When monoclinic H3O8PRb2Se [Pc] is calculated with r2SCAN, the Rb a-axis RMS displacement at 298 K is 0.153 Å, the RMS atomic displacement (Rb, b axis, 298 K) is 0.154 Å, the r.m.s. amplitude of thermal vibration of Rb along the c-axis at T = 298 K is 0.156 Å, the H a-axis RMS displacement at 298 K is 0.195 Å, the RMS atomic displacement (H, b axis, 298 K) is 0.178 Å and the r.m.s. amplitude of thermal vibration of H along the c-axis at T = 298 K is 0.187 Å.
When monoclinic CaCuO6Se2 [C2/c] is calculated with r2SCAN, the Se a-axis RMS displacement at 298 K is 0.109 Å, the RMS atomic displacement (Se, b axis, 298 K) is 0.086 Å, the r.m.s. amplitude of thermal vibration of Se along the c-axis at T = 298 K is 0.092 Å, the O a-axis RMS displacement at 298 K is 0.136 Å, the RMS atomic displacement (O, b axis, 298 K) is 0.102 Å and the r.m.s. amplitude of thermal vibration of O along the c-axis at T = 298 K is 0.106 Å.
When orthorhombic Cs2LiO4V [Cmc2_1] is calculated with r2SCAN, the Cs a-axis RMS displacement at 298 K is 0.129 Å, the RMS atomic displacement (Cs, b axis, 298 K) is 0.147 Å, the r.m.s. amplitude of thermal vibration of Cs along the c-axis at T = 298 K is 0.144 Å, the Li a-axis RMS displacement at 298 K is 0.122 Å, the RMS atomic displacement (Li, b axis, 298 K) is 0.146 Å and the r.m.s. amplitude of thermal vibration of Li along the c-axis at T = 298 K is 0.129 Å.
When rhabdophane-type NdO4P is calculated with r2SCAN, the r.m.s. amplitude of thermal vibration of Nd along the c-axis at T = 298 K is 0.066 Å, the Nd RMS displacement ⊥ c at 298 K is 0.078 Å, the r.m.s. amplitude of thermal vibration of P along the c-axis at T = 298 K is 0.061 Å, the P RMS displacement ⊥ c at 298 K is 0.084 Å, the r.m.s. amplitude of thermal vibration of O along the c-axis at T = 298 K is 0.084 Å and the O RMS displacement ⊥ c at 298 K is 0.107 Å.
When AuGa [Pnma] is calculated with r2SCAN, the Au a-axis RMS displacement at 298 K is 0.110 Å, the RMS atomic displacement (Au, b axis, 298 K) is 0.111 Å, the r.m.s. amplitude of thermal vibration of Au along the c-axis at T = 298 K is 0.095 Å, the Ga a-axis RMS displacement at 298 K is 0.106 Å, the RMS atomic displacement (Ga, b axis, 298 K) is 0.109 Å and the r.m.s. amplitude of thermal vibration of Ga along the c-axis at T = 298 K is 0.103 Å.
When orthorhombic BaCaPb [Pnma] is calculated with r2SCAN, the Pb a-axis RMS displacement at 298 K is 0.117 Å, the RMS atomic displacement (Pb, b axis, 298 K) is 0.111 Å and the r.m.s. amplitude of thermal vibration of Pb along the c-axis at T = 298 K is 0.118 Å.
We ran r2SCAN+U on trigonal F6NaNiTl [P-31c] and found that its r.m.s. amplitude of thermal vibration of Na along the c-axis at T = 298 K is 0.124 Å, its Na RMS displacement ⊥ c at 298 K is 0.124 Å, its r.m.s. amplitude of thermal vibration of Tl along the c-axis at T = 298 K is 0.149 Å, its Tl RMS displacement ⊥ c at 298 K is 0.093 Å, its r.m.s. amplitude of thermal vibration of Ni along the c-axis at T = 298 K is 0.119 Å and its Ni RMS displacement ⊥ c at 298 K is 0.093 Å.
We ran r2SCAN on SrNiGe2 [Cmcm] and found that its Sr a-axis RMS displacement at 298 K is 0.085 Å, its RMS atomic displacement (Sr, b axis, 298 K) is 0.086 Å, its r.m.s. amplitude of thermal vibration of Sr along the c-axis at T = 298 K is 0.085 Å, its Ni a-axis RMS displacement at 298 K is 0.095 Å, its RMS atomic displacement (Ni, b axis, 298 K) is 0.087 Å and its r.m.s. amplitude of thermal vibration of Ni along the c-axis at T = 298 K is 0.085 Å.
We ran r2SCAN+U on trigonal CoCrCu2O4 [P-3m1] and found that its r.m.s. amplitude of thermal vibration of Cu along the c-axis at T = 298 K is 0.056 Å, its Cu RMS displacement ⊥ c at 298 K is 0.106 Å, its r.m.s. amplitude of thermal vibration of Co along the c-axis at T = 298 K is 0.053 Å, its Co RMS displacement ⊥ c at 298 K is 0.052 Å, its r.m.s. amplitude of thermal vibration of Cr along the c-axis at T = 298 K is 0.059 Å and its Cr RMS displacement ⊥ c at 298 K is 0.056 Å.
We ran r2SCAN on monoclinic GdMgNaO6W [P2_1] and found that its Na a-axis RMS displacement at 298 K is 0.109 Å, its RMS atomic displacement (Na, b axis, 298 K) is 0.120 Å, its r.m.s. amplitude of thermal vibration of Na along the c-axis at T = 298 K is 0.118 Å, its Gd a-axis RMS displacement at 298 K is 0.068 Å, its RMS atomic displacement (Gd, b axis, 298 K) is 0.067 Å and its r.m.s. amplitude of thermal vibration of Gd along the c-axis at T = 298 K is 0.068 Å.
We ran r2SCAN+U on orthorhombic MnO4Sb [Cmmm] and found that its Mn a-axis RMS displacement at 298 K is 0.058 Å, its RMS atomic displacement (Mn, b axis, 298 K) is 0.077 Å, its r.m.s. amplitude of thermal vibration of Mn along the c-axis at T = 298 K is 0.054 Å, its Sb a-axis RMS displacement at 298 K is 0.055 Å, its RMS atomic displacement (Sb, b axis, 298 K) is 0.064 Å and its r.m.s. amplitude of thermal vibration of Sb along the c-axis at T = 298 K is 0.046 Å.
We ran r2SCAN on orthorhombic Ni2P4Sr [Fddd] and found that its P a-axis RMS displacement at 298 K is 0.074 Å, its RMS atomic displacement (P, b axis, 298 K) is 0.079 Å and its r.m.s. amplitude of thermal vibration of P along the c-axis at T = 298 K is 0.073 Å.
When hexagonal CKO5Pu [P6_3/mmc] is calculated with r2SCAN, the r.m.s. amplitude of thermal vibration of K along the c-axis at T = 298 K is 0.129 Å, the K RMS displacement ⊥ c at 298 K is 0.145 Å, the r.m.s. amplitude of thermal vibration of Pu along the c-axis at T = 298 K is 0.104 Å, the Pu RMS displacement ⊥ c at 298 K is 0.070 Å, the r.m.s. amplitude of thermal vibration of C along the c-axis at T = 298 K is 0.137 Å and the C RMS displacement ⊥ c at 298 K is 0.075 Å.
We ran r2SCAN on orthorhombic LiO5S2Ti2Y2 [Immm] and found that its Ti a-axis RMS displacement at 298 K is 0.062 Å, its RMS atomic displacement (Ti, b axis, 298 K) is 0.056 Å, its r.m.s. amplitude of thermal vibration of Ti along the c-axis at T = 298 K is 0.067 Å, its O a-axis RMS displacement at 298 K is 0.086 Å, its RMS atomic displacement (O, b axis, 298 K) is 0.073 Å and its r.m.s. amplitude of thermal vibration of O along the c-axis at T = 298 K is 0.082 Å.
We ran r2SCAN on SrCo2Ge2 [I4/mmm] and found that its r.m.s. amplitude of thermal vibration of Sr along the c-axis at T = 298 K is 0.085 Å, its Sr RMS displacement ⊥ c at 298 K is 0.083 Å, its r.m.s. amplitude of thermal vibration of Co along the c-axis at T = 298 K is 0.084 Å, its Co RMS displacement ⊥ c at 298 K is 0.081 Å, its r.m.s. amplitude of thermal vibration of Ge along the c-axis at T = 298 K is 0.098 Å and its Ge RMS displacement ⊥ c at 298 K is 0.075 Å.
When tetragonal K5Te3 [I4/m] is calculated with r2SCAN+rVV10, the r.m.s. amplitude of thermal vibration of K along the c-axis at T = 298 K is 0.167 Å, the K RMS displacement ⊥ c at 298 K is 0.158 Å, the r.m.s. amplitude of thermal vibration of Te along the c-axis at T = 298 K is 0.138 Å and the Te RMS displacement ⊥ c at 298 K is 0.143 Å.
When monoclinic AlO8VW2 [P2/c] is calculated with r2SCAN+U, the Al a-axis RMS displacement at 298 K is 0.058 Å, the RMS atomic displacement (Al, b axis, 298 K) is 0.064 Å, the r.m.s. amplitude of thermal vibration of Al along the c-axis at T = 298 K is 0.062 Å, the V a-axis RMS displacement at 298 K is 0.054 Å, the RMS atomic displacement (V, b axis, 298 K) is 0.056 Å and the r.m.s. amplitude of thermal vibration of V along the c-axis at T = 298 K is 0.057 Å.
We ran r2SCAN on orthorhombic CsF3Sn [Pnma] and found that its F a-axis RMS displacement at 298 K is 0.211 Å, its RMS atomic displacement (F, b axis, 298 K) is 0.162 Å and its r.m.s. amplitude of thermal vibration of F along the c-axis at T = 298 K is 0.187 Å.
When FeGeO3 clinopyroxene [C2/c] is calculated with r2SCAN+U, the O a-axis RMS displacement at 298 K is 0.085 Å, the RMS atomic displacement (O, b axis, 298 K) is 0.085 Å and the r.m.s. amplitude of thermal vibration of O along the c-axis at T = 298 K is 0.080 Å.
We ran r2SCAN+U on rhombohedral AlFeIn2O6 [R3] and found that its r.m.s. amplitude of thermal vibration of Fe along the c-axis at T = 298 K is 0.066 Å, its Fe RMS displacement ⊥ c at 298 K is 0.062 Å, its r.m.s. amplitude of thermal vibration of In along the c-axis at T = 298 K is 0.067 Å, its In RMS displacement ⊥ c at 298 K is 0.059 Å, its r.m.s. amplitude of thermal vibration of Al along the c-axis at T = 298 K is 0.065 Å and its Al RMS displacement ⊥ c at 298 K is 0.061 Å.
We ran r2SCAN+rVV10 on rhombohedral BiSb3Te6 [R-3m] and found that its r.m.s. amplitude of thermal vibration of Bi along the c-axis at T = 298 K is 0.139 Å, its Bi RMS displacement ⊥ c at 298 K is 0.119 Å, its r.m.s. amplitude of thermal vibration of Sb along the c-axis at T = 298 K is 0.148 Å, its Sb RMS displacement ⊥ c at 298 K is 0.122 Å, its r.m.s. amplitude of thermal vibration of Te along the c-axis at T = 298 K is 0.117 Å and its Te RMS displacement ⊥ c at 298 K is 0.114 Å.
When tetragonal BiGaPd2Zr2 [I-42d] is calculated with r2SCAN, the r.m.s. amplitude of thermal vibration of Zr along the c-axis at T = 298 K is 0.070 Å, the Zr RMS displacement ⊥ c at 298 K is 0.072 Å, the r.m.s. amplitude of thermal vibration of Pd along the c-axis at T = 298 K is 0.075 Å, the Pd RMS displacement ⊥ c at 298 K is 0.075 Å, the r.m.s. amplitude of thermal vibration of Ga along the c-axis at T = 298 K is 0.078 Å and the Ga RMS displacement ⊥ c at 298 K is 0.082 Å.
We ran r2SCAN on monoclinic Al2CaP4Sr2 [C2/m] and found that its Al a-axis RMS displacement at 298 K is 0.088 Å, its RMS atomic displacement (Al, b axis, 298 K) is 0.085 Å, its r.m.s. amplitude of thermal vibration of Al along the c-axis at T = 298 K is 0.096 Å, its P a-axis RMS displacement at 298 K is 0.092 Å, its RMS atomic displacement (P, b axis, 298 K) is 0.087 Å and its r.m.s. amplitude of thermal vibration of P along the c-axis at T = 298 K is 0.090 Å.
When triclinic S3SiTl2 [P-1] is calculated with r2SCAN+rVV10, the Tl a-axis RMS displacement at 298 K is 0.204 Å, the RMS atomic displacement (Tl, b axis, 298 K) is 0.187 Å, the r.m.s. amplitude of thermal vibration of Tl along the c-axis at T = 298 K is 0.180 Å, the Si a-axis RMS displacement at 298 K is 0.149 Å, the RMS atomic displacement (Si, b axis, 298 K) is 0.131 Å and the r.m.s. amplitude of thermal vibration of Si along the c-axis at T = 298 K is 0.123 Å.